r2SCAN+rVV10 run on AlH3AsO3(OH)3 in R3 finished: magnetic moment = 0.00 μB per formula unit
HSE06+D3 run on CuI2PoSb in P3m1 finished: total spin moment = 0.00 μB/formula unit
r2SCAN+rVV10 run on BiNbO5 in P2 (remark: the magnetic order is undecided) finished: total magnetic moment = 0.60 μB per formula unit
r2SCAN+U run on Ba2FeO6Sn in I4/mmm finished: total magnetic moment per formula unit = 4.0 μB
r2SCAN meta-GGA run on Cs3In2Sb3 in Cmcm finished: net magnetic moment = 0.00 μB/formula unit
DFT (PBEsol) run on zincblende chromium antimonide in F-43m (remark: another spin order may be lower) finished: total magnetic moment = 3.0 μB per formula unit
r2SCAN meta-GGA run on B2HfRh2 in Cc finished: total magnetic moment = 0.00 μB/formula unit
r2SCAN meta-GGA run on B3Re5Sc in Fmmm finished: net magnetic moment per f.u. = 0.00 μ_B